Simulation summary

| Crystal | Space group | System | Theory | Remark | Work function [eV] |
|---|---|---|---|---|---|
| C$_5$Ti$_3$Zr$_2$ | Immm, No. 71 | (010) surface plane, 8.9 Å thick layer | r²SCAN | - | 4.11 |
| Mg3ZnAl | C2/m | (110) surface, 8.3 Å film | HSE | - | 3.52 |
| FeTa3S6 | P6322 | (0001) surface, ending in 3 S over 3 Ta | r²SCAN | - | 5.98 |
| AgLa$_5$Zn$_4$ | P4/mmm, No. 123 | (110) surface plane, 7.9 Å thick layer | HSE12s | doubtful: the cells may differ in a second way, such as a distortion that only some of them made, so their differences needn't come from the stated change | 3.10 |
| Al$_2$C$_2$Cr$_3$Ti | P3m1, No. 156 | (10-11) surface plane, top layer Ti, then C | r²SCAN | - | 4.11 |
| CaPd$_2$Si$_2$ | I4/mmm, No. 139 | (001) surface plane, top layer half a plane of Ca, then Si | r²SCAN | - | 2.46 |
| GaNaSi | P6$_3$/mmc, No. 194 | (11-20) surface plane, 6.1 Å thick layer | r2SCAN+D3(BJ) | doubtful | 4.16 |
| Pt$_3$Se$_4$ | R-3m, No. 166 | (0001) surface plane, top layer Se, then Pt | r2SCAN+rVV10 | - | 5.19 |
| FePd3Pt4 | I4/mmm | (101) surface, ending in half a plane of Pd over Pt and Fe | r²SCAN | - | 5.02 |
| Sr5AgZn4 | P4/mmm | (101) surface, 7.5 Å film | HSE | - | 3.00 |
| Nb3Te | Pm-3n | (110) surface, ending in Te over Nb | r²SCAN | - | 4.04 |
| CaRuO3 | Pnma | (121) surface | r²SCAN | - | 4.63 |
| Mo$_2$Se$_5$TeV | - | Al on the Mo site (next to 4 Se and 2 Te) in a sheet, substitution level 1/6 | GGA-PBEsol | doubtful | 5.25 |
| PdTaTe$_5$ | Cmcm, No. 63 | 2D sheet, number of layers: 2 | TASK | - | 4.62 |
| CoFe$_7$ | Immm, No. 71 | (011) surface plane, top layer half a plane of Fe, then Fe, Fe, Fe and Co | r²SCAN | - | 4.36 |
| Ru2NiGeSi2 | P4/mmm | (110) surface, 8.4 Å film | GGA-PBEsol | - | 4.87 |
| Tl$_3$Y$_2$ | P4/m, No. 83 | (121) surface plane | r²SCAN | - | 3.81 |
| CaIn$_2$Nb$_3$ | P4/mmm, No. 123 | (001) surface plane | r²SCAN | - | 2.57 |
| In$_4$Ir$_4$Sr$_3$ | I-43m, No. 217 | (211) surface plane, top layer IrIn (out of SrIrIn), then 2 Ir | r²SCAN | - | 3.96 |
| Co$_3$Pt$_8$ | C2/m, No. 12 | (112) surface plane | r²SCAN | - | 5.14 |
| Ba$_2$IrO$_3$ | Immm, No. 71 | (010) surface plane, 6.0 Å thick layer | r2SCAN+D3(BJ) | - | 3.10 |
| layered perovskite O$_4$RuSr$_2$ | - | (100) surface plane, 3.8 Å thick layer | HSE | doubtful | 3.45 |
| Au$_2$BaBi$_2$Sr | P-3m1, No. 164 | (10-12) surface plane | r2SCAN+rVV10 | - | 3.39 |
| GaIrMn | P6$_3$/mmc, No. 194 | (11-24) surface plane | r²SCAN | - | 4.44 |